DFT results

When Mn2AuLa in R3m is calculated with DFT-HSE06 (remark: not the ground state), the magnetic moment per formula unit is 8.40 μB.

When Sr2ICl3 in R3m is calculated with r2SCAN+rVV10, the magnetic moment is 0.00 μB per formula unit.

We ran r2SCAN+rVV10 on V2Se3Te in P-6m2 (remark: other calculations of this phase find no net moment) and found that its total magnetic moment per formula unit is 2.06 μB.

When palmierite-type strontium orthophosphate is calculated with r2SCAN+rVV10, the total magnetic moment per formula unit is 0.00 μB.

We ran DFT-r2SCAN on AgLu23SrBa11O48 in P1 and found that its total spin moment is 0.00 μB/formula unit.

When Cu2AgPS4 in Pmn2_1 is calculated with r2SCAN+rVV10, the total magnetic moment is 0.00 μB per formula unit.

When cubic ZrFeF6 is calculated with DFT-PBE (remark: other calculations of this phase find no net moment), the magnetic moment is 4.0 μB per formula unit.

We ran OFR2 on UNaK2Cl6 in Fm-3m (remark: another spin order may be lower) and found that its net moment per formula unit is 3.0 μB.

When Ag3SbO3 in P-62m is calculated with r2SCAN+rVV10, the total spin moment is 0.00 μB per formula unit.

When Sr3LaB3O9 in R-3 is calculated with DFT-HSE06, the total spin moment is 0.00 μB per formula unit.

When Ga2LiAsSe2 in I-4m2 is calculated with r2SCAN+rVV10, the total magnetic moment per formula unit is 0.00 μB.

When MgSc2Y3 in P4/mmm is calculated with DFT-r2SCAN, the magnetic moment is 0.09 μB per formula unit.

We ran r2SCAN+U on TcNbCrO6 in P4_2nm and found that its net magnetic moment is 0.00 μB per formula unit.

We ran DFT-r2SCAN on W12Al7AuO48 in P1 (remark: the magnetic order is undecided) and found that its total magnetic moment is 2.00 μB per formula unit.

When CPN3 in Pnma is calculated with r2SCAN+rVV10, the total spin moment per formula unit is 0.00 μB.

We ran DFT-r2SCAN on ferrous oxide (FeO) in Fm-3m (remark: the magnetic order is undecided) and found that its magnetic moment is 4.0 μB per formula unit.

We ran DFT-r2SCAN on CaNi4Sb2 in I4/mcm and found that its net magnetic moment is 0.00 μB/formula unit.

We ran mBEEF on Co5Cu in P-6m2 (remark: another spin order may be lower) and found that its magnetic moment is 8.73 μB per formula unit.

When Cs2CrO2 in Cmcm is calculated with DFT-r2SCAN, the magnetic moment is 0.00 μB/formula unit.

We ran r2SCAN+rVV10 on N2S3O2 in C2/c and found that its total magnetic moment is 0.00 μB per formula unit.

We ran DFT-r2SCAN on trigonal Cs3Sb2Br9 in P-3m1 and found that its net moment per formula unit is 0.00 μB.

When scandium monosilicide (ScSi) in I4_1/amd is calculated with DFT-r2SCAN, the net moment is 0.00 μB/formula unit.

We ran DFT-r2SCAN on NiNbB3 in Cmcm and found that its magnetic moment is 0.19 μB/formula unit.

We ran r2SCAN+rVV10 on ThCr2Si2-type Ir2LuSi2 in I4/mmm and found that its magnetic moment per formula unit is 0.00 μB.